Simulation summary

r2SCAN+U predicts that Ti$_5$O$_9$ in P1 has an elastic modulus c$_{11}$ of 287 GPa, an elastic modulus c$_{12}$ of 147 GPa, an elastic modulus c$_{13}$ of 125 GPa, an elastic modulus c$_{22}$ of 317 GPa, an elastic modulus c$_{23}$ of 129 GPa and an elastic modulus c$_{33}$ of 343 GPa.
r2SCAN+rVV10 gives BaAgCuSe2 in Cmme (remark: elastically unstable) an elastic modulus c$_{11}$ of 70.0 GPa, an elastic modulus c$_{12}$ of 30.4 GPa, an elastic modulus c$_{13}$ of 35.7 GPa, an elastic modulus c$_{22}$ of 108 GPa, an elastic modulus c$_{23}$ of 52.4 GPa and an elastic modulus c$_{33}$ of 75.7 GPa.
r2SCAN gives NbCo$_3$B$_2$ in P6/mmm an elastic modulus c$_{11}$ of 513 GPa, an elastic modulus c$_{12}$ of 131 GPa, an elastic modulus c$_{13}$ of 220 GPa, an elastic modulus c$_{33}$ of 468 GPa and an elastic modulus c$_{44}$ of 201 GPa.
r2SCAN gives KErMo$_2$O$_8$ in Pbcn an elastic modulus c$_{44}$ of 17.5 GPa, an elastic modulus c$_{55}$ of 22.7 GPa and an elastic modulus c$_{66}$ of 11.9 GPa.
r2SCAN+rVV10 predicts that C$_3$H$_4$KN$_3$OS$_3$ in P$\bar{1}$ has an elastic modulus c$_{24}$ of -5.0 GPa, an elastic modulus c$_{25}$ of 1.7 GPa, an elastic modulus c$_{26}$ of -3.4 GPa, an elastic modulus c$_{34}$ of 3.4 GPa, an elastic modulus c$_{35}$ of -12.4 GPa and an elastic modulus c$_{36}$ of -3.1 GPa.
r2SCAN+rVV10 gives MgSiSe$_3$ in P2$_1$/c an elastic modulus c$_{44}$ of 17.5 GPa, an elastic modulus c$_{55}$ of 10.1 GPa, an elastic modulus c$_{66}$ of 13.1 GPa, an elastic modulus c$_{15}$ of 5.2 GPa, an elastic modulus c$_{25}$ of 7.0 GPa and an elastic modulus c$_{35}$ of 5.2 GPa.
r2SCAN gives MnRhZn in Cm an elastic modulus c$_{44}$ of 110 GPa, an elastic modulus c$_{55}$ of 62.7 GPa, an elastic modulus c$_{66}$ of 102 GPa, an elastic modulus c$_{15}$ of 19.1 GPa, an elastic modulus c$_{25}$ of 0.4 GPa and an elastic modulus c$_{35}$ of -10.9 GPa.
r2SCAN gives Na$_2$CuSi$_4$O$_{10}$ in P$\bar{1}$ an elastic modulus c$_{11}$ of 179 GPa, an elastic modulus c$_{12}$ of 30.0 GPa, an elastic modulus c$_{13}$ of 36.2 GPa, an elastic modulus c$_{22}$ of 59.4 GPa, an elastic modulus c$_{23}$ of 32.1 GPa and an elastic modulus c$_{33}$ of 181 GPa.
r2SCAN+U gives Sr$_3$Fe$_2$MoO$_9$ in P$\bar{3}$m1 an elastic modulus c$_{11}$ of 280 GPa, an elastic modulus c$_{12}$ of 104 GPa, an elastic modulus c$_{13}$ of 96.3 GPa, an elastic modulus c$_{33}$ of 291 GPa, an elastic modulus c$_{44}$ of 81.9 GPa and an elastic modulus c$_{14}$ of 9.6 GPa.
r2SCAN+U gives Na$_2$Ni$_2$B$_{12}$O$_{21}$ in C2/c an elastic modulus c$_{44}$ of 34.4 GPa, an elastic modulus c$_{55}$ of 48.4 GPa, an elastic modulus c$_{66}$ of 71.5 GPa, an elastic modulus c$_{15}$ of 2.8 GPa, an elastic modulus c$_{25}$ of 5.0 GPa and an elastic modulus c$_{35}$ of -6.3 GPa.
r2SCAN gives Ag3PS4 in Pmn21 an elastic modulus c$_{44}$ of 11.3 GPa, an elastic modulus c$_{55}$ of 12.9 GPa and an elastic modulus c$_{66}$ of 12.4 GPa.
r2SCAN gives NdCr$_2$B$_6$ in Immm an elastic modulus c$_{44}$ of 212 GPa, an elastic modulus c$_{55}$ of 205 GPa and an elastic modulus c$_{66}$ of 206 GPa.